At the r²SCAN level, hexagonal NbAlN₂ in P6₃/mmc shows a conventional cell volume of 75.60 Å³, a number of atoms in the cell of 8 and a volume per atom of 9.450 Å³.
At the PW91 level, orthorhombic Ga₂InP₂As in Imm2 shows a unit cell volume (Z = 2) of 288.3 Å³.
At the GFN1-xTB (tight binding) level, rhombohedral NbTi₆N₇ in R3̄m shows a volume of the conventional unit cell (hexagonal axes) of 358.3 Å³ and a number of formula units Z of 3.
According to GFN1-xTB (tight binding), InGaN2 in P3m1 has a cell volume V of 179.4 Å³, a number of atoms in the cell of 12 and a volume per atom of 14.95 Å³.
At the MACE-MPA-0+D3(BJ) (machine-learned potential) level, rhombohedral Al₂GaIn₄P₇ in R3m shows a unit cell volume (hexagonal axes, 42 atoms) of 982.8 Å³.
At the r2SCAN+rVV10 level, CaLaY2Te4 in P4/mmm shows a unit-cell volume (8 atoms) of 246.6 Å³ and a volume per atom of 30.83 Å³.
According to HSE, ZnHfO3 in I4/mcm has a cell volume V of 241.1 Å³ and a number of atoms in the cell of 20.
According to GGA-PBEsol, cubic AlIrNbLi in P4̄3m has a cell volume of 226.6 Å³ and a number of formula units Z of 4.